Computed values

| compound | space group | functional | result |
|---|---|---|---|
| SrNi3Zn2 | P6/mmm | r2SCAN | conventional cell volume 91.98 Å³; number of atoms in the cell 6 |
| La$_{2}$RhIn$_{4}$Pb$_{2}$ intermetallic | I4/mmm, tetragonal | HSE06 | volume of the conventional unit cell 482.1 Å³; number of atoms in the cell 18 |
| 2H-tungsten(IV) selenide | - | optB88-vdW | unit cell volume 129.1 Å³; number of formula units Z 2 |
| PtSnBr6 | R-3 | vdW-DF-cx | unit cell volume (hexagonal axes) 688.6 Å³; number of atoms in the cell 24 |
| Ba2AgHg4Sb3 | P-4m2 | r2SCAN | unit cell volume (10 atoms) 301.6 Å³; volume per atom 30.16 Å³ |
| Ba$_{3}$GeO$_{5}$ | P-43m, cubic | HSE06 | unit cell volume 172.0 Å³; number of formula units Z 1 |
| NbMo3N | P4/nmm | r2SCAN | volume of the unit cell 137.0 Å³; number of formula units Z 2 |
| As$_{4}$Ga$_{3}$In$_{4}$N$_{3}$ | R3m, rhombohedral | PET-OMAD-S (machine-learned potential) | cell volume V (hexagonal axes) 845.2 Å³; number of formula units Z 3 |
| La$_{3}$Li$_{3}$Bi$_{4}$ intermetallic | I-43d, cubic | MACE-MPA-0 (machine-learned potential) | conventional cell volume (Z = 4) 1078 Å³ |
| Cs2Cd2OSe2 | P-1 | PBEsol | volume of the unit cell (Z = 1) 200.9 Å³; volume per atom 28.70 Å³ |
| ferroelectric lithium metatantalate | R3c, rhombohedral | PBEsol | unit-cell volume (hexagonal axes) 319.2 Å³; number of formula units Z 6 |
| Nb4Cu3Rh | Pmmm | PBEsol | cell volume 117.3 Å³; number of formula units Z 1 |
| LaPt3Ga4 | P4/mmm | HSE06 | unit cell volume 151.9 Å³; number of formula units Z 1; volume per atom 18.98 Å³ |
| BaSrF$_{4}$ (barium strontium fluoride) | R-3m, rhombohedral | PBE | unit-cell volume (hexagonal axes, 18 atoms) 335.7 Å³; volume per atom 18.65 Å³ |
| Ti$_{6}$Ni$_{7}$ intermetallic | R-3m, rhombohedral | r2SCAN | volume of the unit cell (hexagonal axes, 39 atoms) 505.8 Å³; volume per atom 12.97 Å³ |
| CaMg$_{2}$Se$_{3}$ (calcium magnesium selenide) | P-3m1, trigonal | r²SCAN+rVV10 | unit cell volume 132.2 Å³; number of formula units Z 1 |
| Sc$_{2}$SeSn$_{2}$Te$_{4}$ | Cm, monoclinic | PET-MAD-S 1.6 (machine-learned potential) | unit-cell volume 555.3 Å³; number of atoms in the cell 18; volume per atom 30.85 Å³ |
| Ba$_{6}$HfNi$_{3}$O$_{18}$RuSc | R3m, rhombohedral | r²SCAN+U | unit cell volume (hexagonal axes) 1187 Å³; number of atoms in the cell 90 |
| SiSn | P3m1, trigonal | PBEsol | unit cell volume 161.3 Å³; number of atoms in the cell 6 |
| magnesium metaphosphate | C2/c, monoclinic | r²SCAN+rVV10 | unit cell volume 832.3 Å³; number of atoms in the cell 72; volume per atom 11.56 Å³ |
| defect chalcopyrite CdGa2Se4 | I-4 | PET-OMAD-S+D3(BJ) (machine-learned potential) | conventional cell volume (14 atoms) 336.8 Å³; volume per atom 24.06 Å³ |
| KMgPO$_{4}$·H$_{2}$O | Pmn2$_{1}$, orthorhombic | r2SCAN | conventional cell volume (20 atoms) 218.0 Å³; volume per atom 10.90 Å³ |
| palladous bromide | R-3m, rhombohedral | r²SCAN+rVV10 | unit-cell volume (hexagonal axes) 226.1 Å³; number of formula units Z 3; volume per atom 25.12 Å³ |
| lead monotelluride | Fm-3m, cubic | PBEsol | volume of the conventional unit cell (Z = 4) 267.3 Å³ |
| WC-type SeZr | - | SevenNet-0 (machine-learned potential) | unit cell volume 40.91 Å³; number of formula units Z 1 |
| WNbFe intermetallic | Imma, orthorhombic | r2SCAN | conventional cell volume (Z = 4) 181.6 Å³; volume per atom 15.14 Å³ |
| silicon(IV) oxide | Ibam, orthorhombic | r2SCAN | unit cell volume 465.5 Å³; number of atoms in the cell 36; volume per atom 12.93 Å³ |
| Fe4Pd15Bi | P4/mmm | r2SCAN | volume of the conventional unit cell 299.2 Å³; number of atoms in the cell 20 |
| ZrTi$_{3}$S$_{8}$ (zirconium titanium sulfide) | R-3m, rhombohedral | HSE06 | volume of the conventional unit cell (hexagonal axes) 744.5 Å³; number of formula units Z 3; volume per atom 20.68 Å³ |
| HfTiMnPt intermetallic | P4mm, tetragonal | PBEsol | cell volume V (Z = 1) 60.93 Å³; volume per atom 15.23 Å³ |
| CuPt-ordered AsGa$_{2}$P | - | PBEsol | conventional cell volume (hexagonal axes) 256.1 Å³; number of atoms in the cell 12 |
| L21 Co$_{2}$SiTi | - | optB88-vdW | cell volume (Z = 4) 189.6 Å³ |